DFT results

[HISS] SnCdPbS₃ (P3m1), biaxially strained by +1.5% in the (0001) plane, cell otherwise fixed: calculated smallest direct gap = 1.240 eV, energy relative to the unstrained cell = 3.697 meV/atom, mean in-plane stress, positive in tension = 1.736 GPa
[WC] GeC (germanium carbide) (P6₃mc), keeping the SiC lattice: calculated smallest direct gap = 3.822 eV